Computed values

According to DFT-r2SCAN, orthorhombic La4CoInTe in No. 63 has an abs. cross section per particle volume (small sphere in water, 400–700 nm) of 20 μm²/μm³ and an abs. cross section per particle volume (small sphere in water, 700–1350 nm) of 6.9 μm²/μm³.

At the DFT-r2SCAN level, hexagonal SmCuSn in No. 194 shows an abs. cross section per particle volume (small sphere in water, 400–700 nm) of 19 μm²/μm³ and an abs. cross section per particle volume (small sphere in water, 700–1350 nm) of 4.8 μm²/μm³.

At the DFT-r2SCAN level, Nb2Rh3Pt3 in Pmmm shows an abs. cross section per particle volume (small sphere in water, 400–700 nm) of 6.1 μm²/μm³ and an abs. cross section per particle volume (small sphere in water, 700–1350 nm) of 2.6 μm²/μm³.

According to DFT-r2SCAN, Sc2RhAu in P4/mmm has an abs. cross section per particle volume (small sphere in water, 400–700 nm) of 25 μm²/μm³ and an abs. cross section per particle volume (small sphere in water, 700–1350 nm) of 7.0 μm²/μm³.

At the DFT-r2SCAN level, hexagonal MgGa4Al in No. 187 shows an abs. cross section per particle volume (small sphere in water, 400–700 nm) of 4.9 μm²/μm³ and an abs. cross section per particle volume (small sphere in water, 700–1350 nm) of 2.0 μm²/μm³.

According to DFT-r2SCAN, monoclinic SrNi3Zn9 in No. 12 has an abs. cross section per particle volume (small sphere in water, 400–700 nm) of 15 μm²/μm³ and an abs. cross section per particle volume (small sphere in water, 700–1350 nm) of 4.6 μm²/μm³.

According to DFT-r2SCAN, tetragonal Ba2AuGa4Ge3 in No. 115 has an abs. cross section per particle volume (small sphere in water, 400–700 nm) of 13 μm²/μm³ and an abs. cross section per particle volume (small sphere in water, 700–1350 nm) of 4.5 μm²/μm³.

At the DFT-r2SCAN level, tetragonal BaIrInGe in No. 129 shows an abs. cross section per particle volume (small sphere in water, 400–700 nm) of 25 μm²/μm³ and an abs. cross section per particle volume (small sphere in water, 700–1350 nm) of 6.8 μm²/μm³.

According to DFT-r2SCAN, rhombohedral Zr3Ru4Al in No. 166 has an abs. cross section per particle volume (small sphere in water, 400–700 nm) of 8.3 μm²/μm³ and an abs. cross section per particle volume (small sphere in water, 700–1350 nm) of 4.2 μm²/μm³.

At the DFT-r2SCAN level, tetragonal PtAgAu6 in No. 123 shows an abs. cross section per particle volume (small sphere in water, 400–700 nm) of 25 μm²/μm³ and an abs. cross section per particle volume (small sphere in water, 700–1350 nm) of 3.8 μm²/μm³.

At the DFT-r2SCAN level, rhombohedral Ag6Zn2Ga3 in No. 166 shows an abs. cross section per particle volume (small sphere in water, 400–700 nm) of 9.4 μm²/μm³ and an abs. cross section per particle volume (small sphere in water, 700–1350 nm) of 1.6 μm²/μm³.

At the DFT-r2SCAN level, tetragonal Zr2Ni2Cu2InAl in No. 115 shows an abs. cross section per particle volume (small sphere in water, 400–700 nm) of 13 μm²/μm³ and an abs. cross section per particle volume (small sphere in water, 700–1350 nm) of 5.9 μm²/μm³.